Simulation summary

Formula; Space group; Functional; Logarithmic average phonon frequency ω_log [meV]; Clean-limit London penetration depth [nm]; Clean-limit coherence length [nm]; Superconducting gap variation over the Fermi surface [%]; Product λ⟨ω²⟩ of EPC constant and mean square phonon frequency [meV²]
AuLiGe; P63/mmc, No. 194; DFT-PBEsol; 7.1; 40; 302; 82; 113